First-principles data

With r²SCAN+D3(BJ)-ATM, we obtain for HfCu2Al in P63/mmc an energy of formation of -0.36 eV/atom.

With r²SCAN, we obtain for the (0001) surface of Mn5Si3-type Zr5Si3 in P63/mcm a surface energy of 1.88 J/m2.